[HSE] VRhGe (space group F-43m): elastic stiffness c44 = 86.12 GPa, Hill-averaged Poisson ratio = 0.339, aggregate compressional wave velocity VP = 6.007 km/s, polycrystalline transverse sound velocity = 2.962 km/s, Debye temperature from elastic constants = 395.1 K
[r2SCAN+rVV10 with HSE06 band edges] I4/mmm Rb₂CaH₄(001)/I4/mmm CaO₂(001): Ev(Rb₂CaH₄) - Ev(CaO₂) = 0.69 eV
[r²SCAN] Y₃RuO₇ (space group C222₁): Pugh's ductility index (B/G) = 1.76, longitudinal speed of sound = 6.79 km/s, shear-wave speed cs = 3.86 km/s, mean sound velocity vm = 4.29 km/s, TD = 544 K, κL,min = 1.5 W/(m K)
[r²SCAN] Ti₂InAlC (space group P4/mmm): room-temperature resistivity = 44.4 micro-ohm cm